First-principles data

Formula	Space group	System	Theory	Remark	Result	experiment
MgEuH4	Cmc2_1	-	DFT (r2SCAN)	-	calculated least direct gap 0.46 eV	-
Be3Ni4Mg	P4/mmm	-	DFT (r2SCAN)	-	volume 9.8 Å³ per atom	-
Na2C3O6	P-1	-	PBE0	-	net magnetic moment 0.00 μB per atom	-
Cu2NaO3	Cmmm	-	r²SCAN, for the best-conducting or the mean polarisation	-	photon energy at which transitions between bands give an ε2 of 1 for the best-conducting or the mean polarisation 0.56 eV	-
GaCaTeBr3	P3m1	temperature: 300, doping: 19	r²SCAN's bands with HSE06's correction to the gap (with spin-orbit coupling)	-	calculated band gap with spin-orbit coupling, negative for an overlap 2.44 eV	-
BiRhZr	F-43m	-	DFT (r2SCAN)	-	calculated least direct gap 1.46 eV	-
Pt2C2O2Cl3	P1	NSP calculation	r²SCAN+D4	-	formation energy -0.63 eV per atom	-
w-boron nitride	-	-	r²SCAN+D4	-	static dielectric constant 6.8	BN (phase not stated): static permittivity = 7.1 (298 K, from infrared measurement)
ZnCd2Se3	I-4m2	-	PET-OMAD-S (machine-learned potential)	without LO-TO splitting	highest zone-center phonon frequency 205 cm⁻¹	-
nickel thiogallate (NiGa2S4)	P-3m1	-	DFT (PBE)	-	net magnetic moment 0.00 μB per atom	-
LaB4	P4/mbm	-	DFT (r2SCAN)	-	net magnetic moment 0.00 μB per atom	-
BeAsP	P21	-	HSE06, of the electrons alone, at long wavelengths	-	birefringence 0.230; refractive index 2.850	-
CuY2RbO4	R-3m	temperature: 300	Boltzmann equation in PET-MAD, on a structure that the potential relaxed and DFT didn't	-	share of the lattice thermal conductivity that is tunnelling between modes at 300 K by the Boltzmann equation in a learned potential 5 %; share of the heat-carrying phonons' scattering that is by four-phonon collisions at 300 K by the Boltzmann equation in a learned potential 10 %; free path beyond which half of the heat is carried at 300 K by the Boltzmann equation in a learned potential 10.3 nm	-
ZnYRbTe3	Cmcm	-	DFT (PBE)	-	density 4.81 g/cm³; energy above competing phases -7 meV/atom; cohesive energy 3.32 eV/atom	-
Al3P2N	Cmc2_1	-	DFT (PBE)	-	volume 16.7 Å³ per atom	-
InNaK2P2	Ibam	-	DFT (r2SCAN)	-	density 2.81 g/cm³; energy above competing phases -51 meV/atom; cohesive energy 2.58 eV/atom	InNaK2P2 (phase not stated): density = 2.813 g/cm³ (orthorhombic, X-ray density)